First-principles data

| Compound | Symmetry | Method | Remark | Magnetic moment per formula unit [μB] |
|---|---|---|---|---|
| Ti3VS6 | R-3 | r2SCAN | - | 0.00 |
| Cd(NH3)I | C2/m | HSE06+D3 | - | 0.00 |
| ZnPt4S5 | I-4m2 | r2SCAN | - | 0.00 |
| Pd6As2P | P-62m | r2SCAN | - | 0.00 |
| V5Ga3 | I4/mcm | PBE | - | 0.00 |
| In7P5S3 | R3m | r2SCAN+rVV10 | - | 0.00 |
| Na2Ni5Co2O14 | P-3 | r2SCAN+rVV10 | - | 0.00 |
| Y7Fe14Co8C | Fm-3m | r2SCAN | - | 48.55 |
| CaBiScSe4 | P2/m | r2SCAN+rVV10 | - | 0.00 |
| Li2Ca2Cu15 | R-3m | r2SCAN | - | 0.00 |
| RbHfTaO5 | C2/m | r2SCAN | - | 0.00 |
| Mn3CoGa | P2_13 | r2SCAN | the magnetic order is undecided | 0.00 |